Computed values

| Crystal | Symmetry | Theory | Interband ε2 (0.5 eV) | Interband ε2 (0.75 eV) | Interband ε2 (1 eV) | Interband ε2 (1.25 eV) | Interband ε2 (1.5 eV) | Interband ε2 (2 eV) |
|---|---|---|---|---|---|---|---|---|
| IrPdZn4 | C2/m | r²SCAN | 49 | 40 | 28 | 26 | 17 | 12 |